HSE06 predicts that Sc3Np(BO3)4 (space group C2) has a theoretical E_gap of 3.9 eV.
r2SCAN gives the Cu-Be compound Cu7Be (space group No. 225) a theoretical E_gap of 0.0 eV.